HSE06 hybrid DFT run on WTe2O7 [Pmn21] finished: calculated least direct gap = 4.55 eV